Q: What does HSE03 give for Hf<sub>2</sub>GaC (R3m, #160)?
A: The unit cell volume (hexagonal axes) is 196.7 Å³, the number of atoms in the cell is 12 and the volume per atom is 16.39 Å³.

Q: What does DFT-r2SCAN give for Mo3Cr2C2N3 (I4mm) (remark: doubtful)?
A: The unit cell volume (20 atoms) is 197.2 Å³.

Task: estimate the DFT-r2SCAN result for Ti<sub>2</sub>CoPd (P4/mmm, #123).
Answer: unit cell volume 57.66 Å³, number of formula units Z 1 and volume per atom 14.42 Å³

Task: estimate the DFT-PBE result for hexagonal Ni<sub>2</sub>In.
Answer: unit cell volume 84.98 Å³, number of atoms in the cell 6 and volume per atom 14.16 Å³

Task: estimate the r2SCAN+rVV10 result for zinc(II) selenide (P4/nmm, #129).
Answer: unit cell volume (Z = 2) 89.46 Å³

Task: estimate the DFT-PBEsol result for LiAgCl2 (Pmn21).
Answer: unit cell volume (Z = 2) 180.9 Å³ and volume per atom 22.61 Å³

Q: What does DFT-HSE06 give for chalcopyrite CuBSe<sub>2</sub> (I-42d, #122)?
A: The unit cell volume (Z = 4) is 271.6 Å³.

Task: estimate the N12 result for Ba4Co4SiGe3 (I4mm).
Answer: unit cell volume 614.1 Å³ and number of formula units Z 2

Task: estimate the PET-OMat-S (machine-learned potential) result for Ta4CrRh (P2/m).
Answer: unit cell volume (6 atoms) 98.96 Å³

Task: estimate the r2SCAN+rVV10 result for KGe<sub>3</sub>Te<sub>4</sub> (Cmmm, #65).
Answer: unit cell volume (16 atoms) 455.7 Å³ and volume per atom 28.48 Å³

Task: estimate the DFT-HSE06 result for InPbIO<sub>6</sub> (P312, #149).
Answer: unit cell volume (Z = 1) 134.9 Å³

Task: estimate the DFT-r2SCAN result for MgMn<sub>3</sub>Ni<sub>4</sub> (P4/mmm, #123).
Answer: unit cell volume 101.4 Å³ and number of formula units Z 1

Task: estimate the DFT-HSE06 result for Al<sub>4</sub>PAsSb<sub>2</sub> (P-4m2, #115).
Answer: unit cell volume (8 atoms) 202.4 Å³

Task: estimate the DFT-PBEsol result for Pb<sub>4</sub>Se<sub>3</sub>Te (R3m, #160).
Answer: unit cell volume (hexagonal axes) 911.9 Å³ and number of formula units Z 3

Task: estimate the SevenNet-l3i5 (machine-learned potential) result for Ti<sub>2</sub>AgPtGa<sub>2</sub> (P-6m2, #187).
Answer: unit cell volume (Z = 1) 95.72 Å³ and volume per atom 15.95 Å³

Q: What does DFT-PBEsol give for GaAl<sub>2</sub>As<sub>3</sub> (I-4m2, #119)?
A: The unit cell volume (Z = 2) is 274.4 Å³ and the volume per atom is 22.86 Å³.

Task: estimate the SevenNet-0 (machine-learned potential) result for Rb<sub>4</sub>MgP<sub>2</sub> (R-3m, #166).
Answer: unit cell volume (hexagonal axes) 889.5 Å³ and number of atoms in the cell 21

Q: What does DFT-PBEsol give for TiTaNiAl<sub>5</sub> (P2, #3)?
A: The unit cell volume is 119.6 Å³ and the number of formula units Z is 1.

Q: What does PET-OMAD-S (machine-learned potential) give for Mn3Ir (P63/mmc)?
A: The unit cell volume (8 atoms) is 89.99 Å³.

Task: estimate the HSEsol result for CsRbSn<sub>2</sub>Br<sub>6</sub> (Fm-3m, #225).
Answer: unit cell volume 1532 Å³ and number of formula units Z 4

Q: What does PET-OMat-S (machine-learned potential) give for ScRu<sub>3</sub>C (Pm-3m, #221)?
A: The unit cell volume is 67.80 Å³ and the number of formula units Z is 1.

Q: What does RPBE+U give for LiScCo<sub>4</sub>Se<sub>8</sub> (F-43m, #216)?
A: The unit cell volume is 1155 Å³ and the number of formula units Z is 4.

Q: What does DFT-r2SCAN give for Ti<sub>6</sub>CO<sub>3</sub>N<sub>2</sub> (C2/m, #12)?
A: The unit cell volume (24 atoms) is 234.7 Å³ and the volume per atom is 9.780 Å³.

Q: What does DFT-r2SCAN give for BaTiP<sub>2</sub> (C2/c, #15)?
A: The unit cell volume is 446.6 Å³ and the number of atoms in the cell is 16.

Q: What does DFT-r2SCAN give for NaBiTi2O6 (Pc)?
A: The unit cell volume is 236.2 Å³ and the number of atoms in the cell is 20.

Q: What does r2SCAN+rVV10 give for Mg3Te2I2 (Pmn21)?
A: The unit cell volume is 501.1 Å³, the number of atoms in the cell is 14 and the volume per atom is 35.79 Å³.

Task: estimate the DFT-HSE06 result for LaPdBi<sub>2</sub> (P4/nmm, #129).
Answer: unit cell volume 218.1 Å³, number of formula units Z 2 and volume per atom 27.26 Å³

Task: estimate the CHGNet 0.3.0 (machine-learned potential) result for SiGeC<sub>14</sub> (Imm2, #44).
Answer: unit cell volume 218.1 Å³ and number of atoms in the cell 32

Task: estimate the r2SCAN+U result for Ca2CoTaO6 (P21/c).
Answer: unit cell volume 220.6 Å³ and number of formula units Z 2

Q: What does optPBE-vdW give for MnCdSe<sub>2</sub> (R-3m, #166)?
A: The unit cell volume (hexagonal axes) is 282.9 Å³, the number of atoms in the cell is 12 and the volume per atom is 23.57 Å³.

Task: estimate the r2SCAN+rVV10 result for BiAs<sub>3</sub>O<sub>6</sub> (P-3, #147).
Answer: unit cell volume 342.6 Å³ and number of formula units Z 2

Q: What does Stillinger-Weber (force field) give for HgCd<sub>4</sub>SSe<sub>4</sub> (R3m, #160)?
A: The unit cell volume (hexagonal axes, 30 atoms) is 815.5 Å³ and the volume per atom is 27.18 Å³.